Computed values

When holes trapped by the film itself in non-crystalline Nb₀.₂₈₅₇O₀.₇₁₄₃ (mean value for the sites sampled) is calculated with HSE06 (remark: this method failed its lab check; a learned potential made the glass), the Anderson effective correlation energy U for the +1 charge state is -0.97 eV. We ran HSE06 on Sn(Si) in non-crystalline Si₀.₃₃₃₃O₀.₆₆₆₇ (mean value for the sites sampled) (remark: this method failed its lab check; a learned potential made the glass; HSE06 spreads holes too much in silica) and found that its Anderson effective correlation energy U for the -1 charge state is 0.31 eV. When As(Hf) in non-crystalline Hf₀.₁₆₆₇Si₀.₁₆₆₇O₀.₆₆₆₇ (mean value for the sites sampled) is calculated with HSE06 (remark: this method failed its lab check; a learned potential made the glass), the Anderson effective correlation energy U for the 0 charge state is -0.96 eV. We ran HSE06 on S(O) in non-crystalline Ga₀.₄O₀.₆ (mean value for the sites sampled) (remark: this method failed its lab check; a learned potential made the glass) and found that its Anderson effective correlation energy U for the +1 charge state is -1.39 eV.